Simulation summary

Calculations on LiBiO3 (lithium bismuthate) (Pccn, #56) with r²SCAN yield a principal EFG component Vzz at the Li site of -0.09 ×10²¹ V/m², an asymmetry parameter η of the Li EFG tensor of 0.70, an absolute value of the nuclear quadrupole coupling constant of lithium of 0.087 MHz, a max. NQR freq. (Li) of 0.047 MHz, a principal EFG component Vzz at the Bi site of -8.77 ×10²¹ V/m² and an asymmetry parameter η of the Bi EFG tensor of 0.47.
With r²SCAN, we obtain for CsV2OS2 (P4/mmm, #123) a principal EFG component Vzz at the Cs site of -6.51 ×10²¹ V/m², an asymmetry parameter η of the Cs EFG tensor of 0.00, an absolute value of the nuclear quadrupole coupling constant of cesium of 0.540 MHz, a max. NQR freq. (Cs) of 0.116 MHz, a principal EFG component Vzz at the V site of 6.83 ×10²¹ V/m² and an asymmetry parameter η of the V EFG tensor of 0.29.
Calculations on LaCuAs2 (Fmm2, #42) with r²SCAN yield a principal EFG component Vzz at the La site of 2.07 ×10²¹ V/m², an asymmetry parameter η of the La EFG tensor of 0.21, an absolute value of the nuclear quadrupole coupling constant of lanthanum of 10.3 MHz, a max. NQR freq. (La) of 2.20 MHz, a principal EFG component Vzz at the Cu site of 0.73 ×10²¹ V/m² and an asymmetry parameter η of the Cu EFG tensor of 0.05.
With r²SCAN, we obtain for BaZnTi2O6 (C2/c) a principal EFG component Vzz at the Ba site of 17.3 ×10²¹ V/m², an asymmetry parameter η of the Ba EFG tensor of 0.03, an absolute value of the nuclear quadrupole coupling constant of barium of 98.9 MHz, a max. NQR freq. (Ba) of 49.5 MHz, a principal EFG component Vzz at the Zn site of 4.02 ×10²¹ V/m² and an asymmetry parameter η of the Zn EFG tensor of 0.95.
With r²SCAN, we obtain for Li2PtS2 (Immm, #71) a principal EFG component Vzz at the Li site of -0.013 ×10²¹ V/m², an asymmetry parameter η of the Li EFG tensor of 0.61, an absolute value of the nuclear quadrupole coupling constant of lithium of 0.013 MHz, a max. NQR freq. (Li) of 0.007 MHz, a principal EFG component Vzz at the S site of -10.6 ×10²¹ V/m² and an asymmetry parameter η of the S EFG tensor of 0.48.
With r2SCAN+rVV10, we obtain for Na3Fe(NH3)(CN)5·7H2O (P-1, #2) a principal EFG component Vzz at the Fe site of 4.06 ×10²¹ V/m² and an asymmetry parameter η of the Fe EFG tensor of 0.14.
With r2SCAN+rVV10, we obtain for RbPbZnBr5 (C2/c, #15) a principal EFG component Vzz at the Zn site of -1.27 ×10²¹ V/m², an asymmetry parameter η of the Zn EFG tensor of 0.45, an absolute value of the nuclear quadrupole coupling constant of zinc of 3.76 MHz and a max. NQR freq. (Zn) of 1.09 MHz.
With r²SCAN, we obtain for Ag2CuSnS4 (I-4) a principal EFG component Vzz at the Cu site of -0.79 ×10²¹ V/m², an asymmetry parameter η of the Cu EFG tensor of 0.00, an absolute value of the nuclear quadrupole coupling constant of copper of 4.22 MHz, a max. NQR freq. (Cu) of 2.11 MHz, a principal EFG component Vzz at the Sn site of -0.94 ×10²¹ V/m² and an asymmetry parameter η of the Sn EFG tensor of 0.00.
Calculations on Li8NbO6 (P-1, #2) with r²SCAN yield a principal EFG component Vzz at the Nb site of 5.27 ×10²¹ V/m², an asymmetry parameter η of the Nb EFG tensor of 0.78, an absolute value of the nuclear quadrupole coupling constant of niobium of 40.8 MHz and a max. NQR freq. (Nb) of 6.45 MHz.
With r²SCAN, we obtain for CsCdPdF6 (Imma, #74) a principal EFG component Vzz at the Cs site of 3.23 ×10²¹ V/m², an asymmetry parameter η of the Cs EFG tensor of 0.94, an absolute value of the nuclear quadrupole coupling constant of cesium of 0.268 MHz, a max. NQR freq. (Cs) of 0.052 MHz, a principal EFG component Vzz at the Cd site of 10.6 ×10²¹ V/m² and an asymmetry parameter η of the Cd EFG tensor of 0.78.
With r2SCAN+rVV10, we obtain for Y8C3O (R-3m, #166) a principal EFG component Vzz at the C site of 0.65 ×10²¹ V/m², an asymmetry parameter η of the C EFG tensor of 0.84, a principal EFG component Vzz at the O site of 0.51 ×10²¹ V/m², an asymmetry parameter η of the O EFG tensor of 0.00, an absolute value of the nuclear quadrupole coupling constant of oxygen of 0.316 MHz and a max. NQR freq. (O) of 0.095 MHz.
Calculations on Ba2Pt4SnSb3 (P-4m2, #115) with r²SCAN yield a principal EFG component Vzz at the Ba site of -1.79 ×10²¹ V/m², an asymmetry parameter η of the Ba EFG tensor of 0.67, an absolute value of the nuclear quadrupole coupling constant of barium of 10.2 MHz, a max. NQR freq. (Ba) of 5.47 MHz, a principal EFG component Vzz at the Sn site of -15.3 ×10²¹ V/m² and an asymmetry parameter η of the Sn EFG tensor of 0.00.